Within PBEsol, molybdenum tetraphosphide (MoP4) (C2/c, No. 15) is found to have a unit cell volume of 318.5 Å³, a number of atoms in the cell of 20 and a volume per atom of 15.93 Å³.

MgIn2SiN4 (I-42m, No. 121) was studied in SevenNet-l3i5 (machine-learned potential), where its volume of the conventional unit cell equals 213.1 Å³ and its number of atoms in the cell equals 16.

Sr2V2O5 (Pnma, No. 62) was studied in r2SCAN+U, where its unit cell volume (Z = 4) equals 491.4 Å³ and its volume per atom equals 13.65 Å³.

Within rev-vdW-DF2, SrCaYAgSe4 (P2/m, No. 10) is found to have a volume of the conventional unit cell (Z = 1) of 211.1 Å³ and a volume per atom of 26.39 Å³.

GaSc3O6 (Cm, No. 8) was studied in MACE-MPA-0 (machine-learned potential), where its conventional cell volume equals 237.9 Å³ and its number of atoms in the cell equals 20.

Ti7Rh6 (R-3m, No. 166) was studied in r²SCAN, where its unit cell volume (hexagonal axes) equals 600.3 Å³ and its number of formula units Z equals 3.

Within revTPSS, Cu3Te2 (R32) is found to have a volume of the unit cell (hexagonal axes, 15 atoms) of 284.5 Å³ and a volume per atom of 18.97 Å³.

Within PBEsol, Ba2Pb2TaNb3O12 (I4mm, No. 107) is found to have a volume of the conventional unit cell of 533.9 Å³ and a number of formula units Z of 2.

Within r²SCAN, GdCu2O4 (C2/c, No. 15) is found to have a conventional cell volume (28 atoms) of 311.4 Å³.

Within r²SCAN, Al2CTe (P-4m2, No. 115) is found to have a unit cell volume (4 atoms) of 75.17 Å³.

SrMg(CO3)2 (R-3, No. 148) was studied in r2SCAN+rVV10, where its conventional cell volume (hexagonal axes, 30 atoms) equals 339.0 Å³.

Within TPSS, cubic Heusler Ni2MnGa is found to have a unit cell volume (16 atoms) of 189.0 Å³.